HISS run on ScCoPt₂ (space group P4/mmm) (remark: doubtful) finished: unit-cell volume (4 atoms) = 61.36 Å³, volume per atom = 15.34 Å³
GGA-PBEsol run on WNiIrCo (space group Ama2) finished: unit-cell volume (Z = 4) = 199.8 Å³
GGA-PBEsol run on V3B4 (space group Immm) finished: unit-cell volume (14 atoms) = 116.9 Å³
GGA-PBEsol run on YScGa₂O₄Se₂ (space group I4mm) finished: unit-cell volume = 311.7 Å³, number of formula units Z = 2
WC run on K₂MgTiTe₄ (space group I4̄2m) finished: unit-cell volume (Z = 2) = 514.9 Å³, volume per atom = 32.18 Å³
PET-OMat-S (machine-learned potential) run on ReTiB₂ (space group Amm2) finished: unit-cell volume = 80.47 Å³, number of atoms in the cell = 8
PET-OMAD-S (machine-learned potential) run on MgZnSi₂N₄ (space group P2₁) finished: unit-cell volume = 167.5 Å³, number of atoms in the cell = 16, volume per atom = 10.47 Å³
r²SCAN run on Sc₂GaN₃ (space group Pmmn) finished: unit-cell volume (12 atoms) = 129.7 Å³
MACE-MPA-0 (machine-learned potential) run on CuZn (space group R3̄m) finished: unit-cell volume (hexagonal axes) = 78.56 Å³, number of atoms in the cell = 6
LDA run on Ca₂Ni₃Ga (space group R3̄m) finished: unit-cell volume (hexagonal axes, 18 atoms) = 271.8 Å³
PBE+U run on KNiN₃O₉ (space group P6̄c2) finished: unit-cell volume (28 atoms) = 397.0 Å³
GGA-PBEsol run on Ga₃PAs₂ (space group Pmm2) finished: unit-cell volume (12 atoms) = 261.2 Å³